First-principles data

* La7CoBr12 (R-3): r2SCAN+rVV10 electron effective mass 5.30 m_0